Simulation summary

RbVFeF7 in Cmcm | PBE+U | conventional cell volume (Z = 4) 568.0 Å³